RuHBr4 (space group C2/c, #15) | r2SCAN+rVV10 | mh* (⊥ ab plane) 2.6 mₑ | hole effective mass along the a axis 12 mₑ
ZrNi6Zn (space group P-6m2) | rev-vdW-DF2 | electronic density of states near the Fermi level (within about 0.2 eV) 1.110 states/eV per atom | spin polarization near the Fermi level -10.00 % | largest local magnetic moment (spin contribution) 0.047 Bohr magnetons
AlInP2(112) [zincblende (110)]/CuInSe2(110) heterojunction, lattice match 2 | r2SCAN+rVV10 with HSE06 band edges (remark: not checked against measurements) | VBO (AlInP2 − CuInSe2) -0.43 eV | CBO (AlInP2 − CuInSe2) 1.01 eV
FeCO3 (space group C2/c, #15) | r2SCAN+U | largest sphere-integrated spin magnetic moment 3.49 Bohr magnetons [lab value: FeCO3 (calcite type, R-3c): ordered moment = 5 μB (for Fe, neutron diffraction)]
SrIrGa3 (space group I4mm, #107) | DFT-r2SCAN | unscreened plasma energy of the conduction electrons 5.27 eV | minimum unscreened ħω_p over polarizations 4.40 eV | lowest volume plasmon energy Ep 13.62 eV | localised surface plasmon Q factor (−ε1/ε2) for 633 nm light 0.95 | solar-weighted absorptance of an optically thick sample 32 % | VLT (10 nm film) 34 %
Sr3Cu2Zn4 (space group P-6m2) | DFT-r2SCAN | mean net atomic charge of Sr from Bader analysis 1.35 e | mean net atomic charge of Cu from Bader analysis -0.76 e | mean net atomic charge of Zn from Bader analysis -0.63 e
normal spinel MgAl2O4, Mg interstitial, at the chemical potential limit most favorable to the defect | r2SCAN with HSE06 band edges (remark: further charges may be stable) | formation energy at the VBM for charge state +2 -5.74 eV
C20H24N8O6S6 (space group P-1, #2) | r2SCAN+rVV10 | effective electron mass in the b direction 2.3 mₑ
MgCr2SnSe6 (space group R3, #146), recoil-free γ-ray resonance absorption by tin-119 | DFT-r2SCAN | isomeric shift of Sn referred to CaSnO3 or SnO2 1.58 mm/s | QS(Sn) -0.19 mm/s | electric field gradient Vzz at Sn 2.30 ×10²¹ V/m² | (Vxx − Vyy)/Vzz at the Sn site 0.00
FeBi2 (space group I4/mcm, #140) | DFT-HSE06 | computed band gap Eg 0.0 eV
YAg(110)/Ge2Sb2Te5(0001) stack | r2SCAN+rVV10 | minimum atom–atom distance between film and substrate 2.76 Å | interface dipole potential -0.737 eV
interface of La0.5Bi0.5AlO3 with SrGeO3, strained to SrGeO3 (001) | a dielectric-dependent hybrid+SOC | VBO (La0.5Bi0.5AlO3 − SrGeO3) 0.462 eV | computed band gap of La0.5Bi0.5AlO3 4.193 eV | computed band gap of SrGeO3 2.571 eV